crystal	space group	system	functional	remark	result
beta-N4Si3	No. 176	point defect Pt_i	r2SCAN with HSE06 band edges	further charges may be stable	transition level above valence band (+2/+1) 0.97 eV; transition level below conduction band (+2/+1) 4.79 eV; transition level above valence band (+1/0) 1.88 eV; transition level below conduction band (+1/0) 3.89 eV; transition level above valence band (0/-2) 4.01 eV; transition level below conduction band (0/-2) 1.76 eV
SrY2O4(001) on a BeSe(100) substrate	-	-	r2SCAN+rVV10	-	work of separation 0.301 J/m²; shortest distance across 2.97 Å; interface dipole 0.0503 eV
BiCoF5	No. 15	-	r2SCAN+U	-	energy above hull 65 meV/atom; density 5.51 g/cm³; formation energy with spin-orbit coupling -2.362 eV/atom
V2WRu	P4/mmm	-	r²SCAN	-	permittivity at 633 nm (ε1) 3.0; permittivity at 633 nm (ε2) 33